DFT results

elemental bismuth-I was studied in PET-OMat-S (machine-learned potential), where its unit cell volume (hexagonal axes) equals 220.1 Å³ and its number of atoms in the cell equals 6.